{"formula": "Pd3As2Se4", "sg": "C2/c", "case": "temperature: 300", "xc": "Boltzmann equation in r2SCAN+rVV10", "mean lattice thermal conductivity at 300 K by the Boltzmann equation in r2SCAN [W/(m K)]": 8.69, "lattice thermal conductivity in its worst direction at 300 K by the Boltzmann equation in r2SCAN [W/(m K)]": 1.12, "ratio of the best direction's lattice thermal conductivity to the worst's at 300 K by the Boltzmann equation in r2SCAN": 12.35, "mean width of the phonons, as a share of their frequency, at 300 K by the Boltzmann equation in r2SCAN [%]": 0.67, "share of the lattice thermal conductivity that is tunnelling between modes at 300 K by the Boltzmann equation in r2SCAN [%]": 1.71}
{"formula": "InPtZrLi", "sg": "F-43m", "case": "temperature: 300", "xc": "Boltzmann equation in r2SCAN", "mean lattice thermal conductivity at 300 K by the Boltzmann equation in r2SCAN [W/(m K)]": 8.74, "lattice thermal conductivity in its worst direction at 300 K by the Boltzmann equation in r2SCAN [W/(m K)]": 8.74, "ratio of the best direction's lattice thermal conductivity to the worst's at 300 K by the Boltzmann equation in r2SCAN": 1.00, "mean width of the phonons, as a share of their frequency, at 300 K by the Boltzmann equation in r2SCAN [%]": 0.50, "share of the lattice thermal conductivity that is tunnelling between modes at 300 K by the Boltzmann equation in r2SCAN [%]": 1.63}
{"formula": "TlAgZn2As2Se6", "sg": "I222", "case": "temperature: 300", "xc": "Boltzmann equation in r2SCAN", "mean lattice thermal conductivity at 300 K by the Boltzmann equation in r2SCAN [W/(m K)]": 0.32, "lattice thermal conductivity in its worst direction at 300 K by the Boltzmann equation in r2SCAN [W/(m K)]": 0.28, "ratio of the best direction's lattice thermal conductivity to the worst's at 300 K by the Boltzmann equation in r2SCAN": 1.26, "mean width of the phonons, as a share of their frequency, in r2SCAN at 300 K [%]": 6.9, "share of the lattice thermal conductivity that is tunnelling between modes in r2SCAN at 300 K [%]": 58}
{"formula": "HgCuAgSiS4", "sg": "I-4", "case": "temperature: 300", "xc": "Boltzmann equation in r2SCAN+rVV10", "mean lattice thermal conductivity at 300 K by the Boltzmann equation in r2SCAN [W/(m K)]": 0.52, "lattice thermal conductivity in r2SCAN with dispersion forces at 300 K in the worst direction [W/(m K)]": 0.42, "ratio of the lattice thermal conductivity in r2SCAN with dispersion forces at 300 K in the best direction to that in the worst": 1.36, "mean width of the phonons, as a share of their frequency, in r2SCAN with dispersion forces at 300 K [%]": 5.6, "share of the lattice thermal conductivity that is tunnelling between modes at 300 K by the Boltzmann equation in r2SCAN [%]": 26.61}
{"formula": "PoSe2", "sg": "P-3m1", "case": "temperature: 300", "xc": "Boltzmann equation in r2SCAN+rVV10", "mean lattice thermal conductivity at 300 K by the Boltzmann equation in r2SCAN [W/(m K)]": 4.71, "lattice thermal conductivity in its worst direction at 300 K by the Boltzmann equation in r2SCAN [W/(m K)]": 1.53, "ratio of the best direction's lattice thermal conductivity to the worst's at 300 K by the Boltzmann equation in r2SCAN": 4.13, "mean width of the phonons, as a share of their frequency, at 300 K by the Boltzmann equation in r2SCAN [%]": 2.34, "share of the lattice thermal conductivity that is tunnelling between modes at 300 K by the Boltzmann equation in r2SCAN [%]": 1.61}
{"formula": "mercuric sulfide (HgS)", "sg": "C2/c", "case": "temperature: 300", "xc": "Boltzmann equation in r2SCAN+rVV10", "mean lattice thermal conductivity at 300 K by the Boltzmann equation in r2SCAN [W/(m K)]": 1.48, "lattice thermal conductivity in its worst direction at 300 K by the Boltzmann equation in r2SCAN [W/(m K)]": 0.76, "ratio of the best direction's lattice thermal conductivity to the worst's at 300 K by the Boltzmann equation in r2SCAN": 3.57, "mean width of the phonons, as a share of their frequency, at 300 K by the Boltzmann equation in r2SCAN [%]": 5.89, "share of the lattice thermal conductivity that is tunnelling between modes at 300 K by the Boltzmann equation in r2SCAN [%]": 7.06}
{"formula": "zirconium(IV) selenide (ZrSe2)", "sg": "P-3m1", "case": "temperature: 300", "xc": "Boltzmann equation in r2SCAN+rVV10", "mean lattice thermal conductivity at 300 K by the Boltzmann equation in r2SCAN [W/(m K)]": 8.11, "lattice thermal conductivity in its worst direction at 300 K by the Boltzmann equation in r2SCAN [W/(m K)]": 2.23, "ratio of the best direction's lattice thermal conductivity to the worst's at 300 K by the Boltzmann equation in r2SCAN": 4.95, "mean width of the phonons, as a share of their frequency, at 300 K by the Boltzmann equation in r2SCAN [%]": 1.79, "share of the lattice thermal conductivity that is tunnelling between modes at 300 K by the Boltzmann equation in r2SCAN [%]": 0.99}
{"formula": "cristobalite-type BAsO4", "sg": "I-4", "case": "temperature: 300", "xc": "Boltzmann equation in r2SCAN", "mean lattice thermal conductivity at 300 K by the Boltzmann equation in r2SCAN [W/(m K)]": 41.29, "lattice thermal conductivity in r2SCAN at 300 K in the worst direction [W/(m K)]": 36.4, "ratio of the best direction's lattice thermal conductivity to the worst's at 300 K by the Boltzmann equation in r2SCAN": 1.20, "mean width of the phonons, as a share of their frequency, at 300 K by the Boltzmann equation in r2SCAN [%]": 0.69, "share of the lattice thermal conductivity that is tunnelling between modes at 300 K by the Boltzmann equation in r2SCAN [%]": 0.24}
{"formula": "CuGe2O5", "sg": "Pmma", "case": "temperature: 300", "xc": "Boltzmann equation in r2SCAN+rVV10", "remark": "without scattering by spins", "mean lattice thermal conductivity at 300 K by the Boltzmann equation in r2SCAN [W/(m K)]": 11.91, "lattice thermal conductivity in r2SCAN at 300 K in the worst direction [W/(m K)]": 2.99, "ratio of the lattice thermal conductivity in r2SCAN at 300 K in the best direction to that in the worst": 9.3}
{"formula": "InZn2AgTe4", "sg": "I-4", "case": "temperature: 300", "xc": "Boltzmann equation in r2SCAN", "mean lattice thermal conductivity at 300 K by the Boltzmann equation in r2SCAN [W/(m K)]": 3.82, "lattice thermal conductivity in r2SCAN at 300 K in the worst direction [W/(m K)]": 3.77, "ratio of the lattice thermal conductivity in r2SCAN at 300 K in the best direction to that in the worst": 1.02, "mean width of the phonons, as a share of their frequency, in r2SCAN at 300 K [%]": 1.6, "share of the lattice thermal conductivity that is tunnelling between modes at 300 K by the Boltzmann equation in r2SCAN [%]": 2.24}
{"formula": "Sn4GaTlK2", "sg": "Cc", "case": "temperature: 300", "xc": "Boltzmann equation in r2SCAN", "mean lattice thermal conductivity at 300 K by the Boltzmann equation in r2SCAN [W/(m K)]": 0.85, "lattice thermal conductivity in its worst direction at 300 K by the Boltzmann equation in r2SCAN [W/(m K)]": 0.80, "ratio of the best direction's lattice thermal conductivity to the worst's at 300 K by the Boltzmann equation in r2SCAN": 1.16, "mean width of the phonons, as a share of their frequency, at 300 K by the Boltzmann equation in r2SCAN [%]": 3.08, "share of the lattice thermal conductivity that is tunnelling between modes at 300 K by the Boltzmann equation in r2SCAN [%]": 15.36}